[DFT (PBE)] ordered Mg0.5Cd0.5Se(1 1 0) (I-42d, tetragonal), slab thickness = 17.0 Å: computed lowest direct bandgap = 1.843 eV
[PBEsol with the coupling to phonons] HfZrTc4 (F-43m): electronic specific heat coefficient γ = 37.97 mJ/(mol K²)
[DFT (r2SCAN)] Hf4 Rh5 Sn4 (P-43m, cubic): formation energy from the elements = -0.79 eV per atom
[hybrid DFT (HSE06)] HgTiO3 (R-3c): computed direct gap E_g^dir = 2.79 eV